First-principles data

## lead strontium zirconium oxide (PbSrZr2O6) [No. 225]
MACE-MPA-0 (machine-learned potential) results
volume of the conventional unit cell: 594.0 Å³
number of formula units Z: 4

## MgAl2Se4 [I-4]
Hartree-Fock results
volume of the conventional unit cell: 383.3 Å³
number of formula units Z: 2
volume per atom: 27.38 Å³

## C14H32B2MnO18 [No. 2]
r2SCAN+rVV10 results
volume of the conventional unit cell (67 atoms): 576.2 Å³

## La2Pd2Au3 intermetallic [No. 12]
DFT-PBEsol results
volume of the conventional unit cell: 292.5 Å³
number of atoms in the cell: 14

## Ba8SrCa2 intermetallic [No. 12]
DFT-r2SCAN results
volume of the conventional unit cell (22 atoms): 1362 Å³

## Mg5Se4Te [I-4m2]
PET-OMAD-S (machine-learned potential) results
volume of the conventional unit cell: 549.5 Å³
number of formula units Z: 2

## Mg2TiSiN4 [No. 6]
SevenNet-l3i5 (machine-learned potential) results
volume of the conventional unit cell (8 atoms): 93.90 Å³

## MnCoAl5 intermetallic [No. 123]
DFT-r2SCAN results
volume of the conventional unit cell: 103.1 Å³
number of atoms in the cell: 7

## barium platinum oxide (Ba3PtO6) [No. 12]
DFT-r2SCAN results
volume of the conventional unit cell (20 atoms): 337.2 Å³
volume per atom: 16.86 Å³

## Cd3Hg2Se4Te [No. 160]
Stillinger-Weber (force field) results
volume of the conventional unit cell (hexagonal axes, 30 atoms): 870.6 Å³

## tantalum niobium beryllium boride (TaNb3Be4B4) [No. 25]
DFT-r2SCAN results
volume of the conventional unit cell: 120.0 Å³
number of atoms in the cell: 12

## cadmium tin nitride (CdSnN2) [No. 141]
DFT-PBEsol results
volume of the conventional unit cell: 206.3 Å³
number of formula units Z: 4